SrTiO₃ (space group P4mm, tetragonal)
functional: GGA-PBE
volume of the unit cell (5 atoms): 61.60 Å³

PdAu2 (space group C2/m)
functional: GGA-PBEsol
unit-cell volume (Z = 4): 193.4 Å³

Rb3CuO3 (space group P63/m)
functional: r²SCAN
conventional cell volume (14 atoms): 317.1 Å³
volume per atom: 22.65 Å³

Cu₂In₂TeS₃ (space group C2, monoclinic)
functional: r²SCAN
cell volume (16 atoms): 371.5 Å³

MgNi₂Ga (space group Pm3̄m, cubic)
functional: r²SCAN
volume of the unit cell: 204.2 Å³
number of atoms in the cell: 16

Ru₂MoGa (space group Fm3̄m, cubic)
functional: r²SCAN
conventional cell volume: 226.4 Å³
number of formula units Z: 4

wurtzite InAs
functional: PET-OMAD-S (machine-learned potential)
cell volume V (Z = 2): 113.1 Å³

ScGe₂ (space group Cmcm, orthorhombic)
functional: GGA-PBEsol
cell volume V: 213.1 Å³
number of formula units Z: 4
volume per atom: 17.76 Å³

Fe5NiGa2 (space group I4/mmm)
functional: PET-OMat-S (machine-learned potential)
unit cell volume (Z = 2): 193.2 Å³

RbBa₂AsO (space group Pnma, orthorhombic)
functional: r²SCAN+rVV10
cell volume (20 atoms): 597.4 Å³
volume per atom: 29.87 Å³

Ca2Pd2CoNiP4 (space group C222)
functional: HISS
unit cell volume: 312.4 Å³
number of atoms in the cell: 20
volume per atom: 15.62 Å³

Ag₆AlSb (space group Pmm2, orthorhombic)
functional: PET-MAD-S 1.6 (machine-learned potential)
cell volume (Z = 1): 145.1 Å³